At the r2SCAN+U+rVV10 level, Br<sub>6</sub>InK<sub>2</sub>Ti [P-1] shows a calculated band gap of 1.60 eV. At the r²SCAN level, Fe<sub>7</sub>O<sub>12</sub>Ta [C2/m] shows a calculated band gap of 0.00 eV.